DFT results

Crystal; Space group; Theory; Constant-volume heat capacity (Cv, 50 K) [J/(mol K)]; Constant-volume heat capacity (Cv, 100 K) [J/(mol K)]; Constant-volume heat capacity (Cv, 200 K) [J/(mol K)]; Constant-volume heat capacity (Cv, 298 K) [J/(mol K)]; Constant-volume heat capacity (Cv, 600 K) [J/(mol K)]; Constant-volume heat capacity (Cv, 1000 K) [J/(mol K)]
CrB₆H₁₆; P-1; r²SCAN+rVV10; 37; 76; 140; 202; 347; 448